Simulation summary

Task: estimate the GGA-PBE result for cubic GaN.
Answer: volume of the conventional unit cell (8 atoms) 94.92 Å³ and volume per atom 11.87 Å³

Task: estimate the r²SCAN+rVV10 result for C<sub>11</sub>H<sub>6</sub>Li<sub>2</sub>N<sub>6</sub>O (Ima2).
Answer: cell volume V (Z = 4) 1316 Å³

Q: What does r²SCAN give for SrCaNb<sub>2</sub>O<sub>6</sub> (Pmn2<sub>1</sub>)?
A: The unit cell volume is 253.4 Å³ and the number of formula units Z is 2.

Task: estimate the MACE-MPA-0 (machine-learned potential) result for In<sub>4</sub>P<sub>3</sub>As (Amm2).
Answer: unit cell volume 437.9 Å³ and number of atoms in the cell 16

Task: estimate the MACE-MPA-0+D3(BJ) (machine-learned potential) result for Ba<sub>2</sub>InSbO<sub>6</sub> (P4/mmm).
Answer: unit cell volume (10 atoms) 147.2 Å³

Q: What does PET-OMat-S (machine-learned potential) give for Au<sub>2</sub>ScAsSe<sub>4</sub> (I-4)?
A: The volume of the unit cell is 443.4 Å³, the number of atoms in the cell is 16 and the volume per atom is 27.71 Å³.

Task: estimate the r²SCAN+rVV10 result for ScInHfS<sub>5</sub> (R-3m).
Answer: conventional cell volume (hexagonal axes) 4416 Å³ and number of atoms in the cell 192

Task: estimate the LDA result for GaAl<sub>2</sub>N<sub>2</sub>As (I-4m2).
Answer: conventional cell volume (12 atoms) 165.5 Å³

Task: estimate the HSE result for Au5NiP (P4/mmm).
Answer: unit cell volume (Z = 1) 118.6 Å³

Q: What does HSE give for CdSb<sub>2</sub>O<sub>6</sub> (P-31m)?
A: The cell volume V is 116.0 Å³ and the number of atoms in the cell is 9.

Q: What does PET-OMAD-S (machine-learned potential) give for LiAg (R-3m)?
A: The unit cell volume (hexagonal axes) is 89.99 Å³ and the number of formula units Z is 3.

Task: estimate the r²SCAN result for KClF<sub>2</sub> (P6<sub>3</sub>/mmc).
Answer: unit cell volume (Z = 2) 181.4 Å³ and volume per atom 22.68 Å³

Task: estimate the PET-OMAD-S (machine-learned potential) result for TiSnAs<sub>2</sub>Te<sub>2</sub> (Imm2).
Answer: cell volume (12 atoms) 273.2 Å³ and volume per atom 22.77 Å³

Task: estimate the HSE result for Sr<sub>2</sub>Cu<sub>3</sub>AgTe<sub>4</sub> (C222).
Answer: conventional cell volume (Z = 2) 512.2 Å³ and volume per atom 25.61 Å³

Task: estimate the r²SCAN result for SbRuO3 (R3c).
Answer: conventional cell volume (hexagonal axes) 359.3 Å³ and number of formula units Z 6

Task: estimate the HSE result for Li<sub>2</sub>C<sub>2</sub> (Immm).
Answer: volume of the conventional unit cell (Z = 2) 92.88 Å³

Task: estimate the GGA-PBEsol result for LiRh<sub>2</sub>Ga (Fm-3m).
Answer: unit cell volume (Z = 4) 201.9 Å³

Task: estimate the r²SCAN result for Nb<sub>5</sub>Os (Cmmm).
Answer: unit cell volume 205.7 Å³ and number of formula units Z 2

Task: estimate the GGA-PBEsol result for Mn<sub>4</sub>GaZn (Cmmm).
Answer: cell volume (Z = 2) 135.5 Å³

Task: estimate the MACE-MPA-0 (machine-learned potential) result for SrCa3Bi6 (C2).
Answer: cell volume 690.3 Å³, number of formula units Z 2 and volume per atom 34.51 Å³

Task: estimate the r²SCAN result for Pd<sub>6</sub>S (P-31c).
Answer: unit cell volume 214.9 Å³ and number of formula units Z 2

Task: estimate the r²SCAN+rVV10 result for TlInCl<sub>6</sub> (C2).
Answer: cell volume 432.2 Å³, number of atoms in the cell 16 and volume per atom 27.01 Å³

Q: What does GGA-PBEsol give for H<sub>2</sub>MgO<sub>2</sub> (Cm)?
A: The unit cell volume is 154.1 Å³ and the number of atoms in the cell is 20.

Q: What does r²SCAN+U give for FeCrTeO<sub>6</sub> (P4<sub>2</sub>nm)?
A: The volume of the conventional unit cell (18 atoms) is 191.2 Å³.